trigonal NiPtRu2 (P3m1) / PBEsol / volume of the unit cell 52.68 Å³ / number of atoms in the cell 4
Na2PbNiO4 (C2/m) / r2SCAN+U / unit cell volume 1880 Å³ / number of formula units Z 20
rhombohedral HfMgN2 (R-3m) / r2SCAN / conventional cell volume (hexagonal axes, 12 atoms) 133.4 Å³
trigonal CdMgTe2 (P3m1) / r2SCAN / unit cell volume 138.2 Å³ / number of atoms in the cell 4